DFT results

r²SCAN+rVV10 predicts that a freestanding sheet of MoVSe2Te2 (Pm) (1L) has a cleaving energy of 0.41 J/m².
r²SCAN+D3(BJ) predicts that a sheet of InSbSe (Cm) (2 layers) has a cleaving energy of 0.27 J/m².
r²SCAN+D3(BJ) gives a freestanding sheet of tin monoarsenide (SnAs) (R3m) (2L) a cleaving energy of 0.33 J/m².
rVV10 gives a sheet of PtSn2Nb2S10 (Cm) (1 layer) a cleaving energy of 0.38 J/m².
SevenNet-0+D3(BJ) (machine-learned potential) predicts that a freestanding sheet of YHBrI (P-3m1) (3L) has a cleaving energy of 0.28 J/m².
HSE06+D3 gives a freestanding sheet of cadmium dibromide (CdBr2) (R-3m) (1L) a cleaving energy of 0.14 J/m².
r²SCAN+D3(BJ) predicts that a freestanding sheet of WMo2SSe5 (Cm) (1L) has a cleaving energy of 0.44 J/m².
rVV10 gives a sheet of Pd2S3 (Pmmn) (2 layers) a cleaving energy of 0.33 J/m².
LDA+U gives a freestanding sheet of CoTeI (C2/m) (3L) a cleaving energy of 0.15 J/m².
LDA predicts that a sheet of AlSe (P63mc) (1 layer) has a cleaving energy of 0.13 J/m².
rVV10 gives a freestanding sheet of TlCl2Br (Cm) (2L) a cleaving energy of 0.24 J/m².
rVV10 predicts that a freestanding sheet of MnNb2S6 (C2/m) (2L) (remark: not the ground state) has a cleaving energy of 0.45 J/m².
PET-OMat-S+D3(BJ) (machine-learned potential) predicts that a sheet of Bi2Se2Te (R3m) (2 layers) has a cleaving energy of 0.39 J/m².
r²SCAN+D3(BJ) gives a freestanding sheet of 4H(a)-tantalum(IV) selenide (4L) a cleaving energy of 0.48 J/m².
MACE-MPA-0+D3(BJ) (machine-learned potential) predicts that a freestanding sheet of RhTeCl (C2/m) (3L) has a cleaving energy of 0.50 J/m².
rVV10 predicts that a freestanding sheet of Hf2TaS5Te (Cm) (2L) has a cleaving energy of 0.40 J/m².
rVV10 gives a freestanding sheet of MnSeF (P3m1) (4L) a cleaving energy of 0.36 J/m².
r²SCAN+D3(BJ) gives a sheet of Hf2Sn3Se10 (C2/m) (2 layers) a cleaving energy of 0.32 J/m².
r²SCAN+D3(BJ) gives a sheet of HfTaV2S8 (P2/m) (1 layer) a cleaving energy of 0.41 J/m².